crystal, symmetry, theory, remark, energy of mixing from RbSrBi and KSrBi in the P4/nmm structure [meV/atom]
ordered K0.75Rb0.25SrBi, I4mm, PBEsol+D3(BJ), doubtful: it includes the strain energy of another functional's geometry, 0.681